Computed values

In experiments on Xe (solid, Fm-3m) at ambient pressure, the band gap is 9.33 eV.
Q: What does PBEsol0 give for Xe (space group Fm3̄m, no. 225) (under 4 GPa pressure)?
A: The calculated smallest direct gap is 8.163 eV.

Task: estimate the r2SCAN result for Ca3Gd4O9 (space group R3).
Answer: shear modulus 42.0 GPa, Young's modulus 113 GPa, Poisson ratio 0.34, density 5.92 g/cm³, hydrostatic bulk modulus 118 GPa and universal anisotropy index 1.1